{"compound": "NdCrTeO6", "space_group": "P-31c", "method": "r2SCAN+U", "remark": "4f moments left out", "total magnetic moment per atom [Bohr magnetons per atom]": 0.0}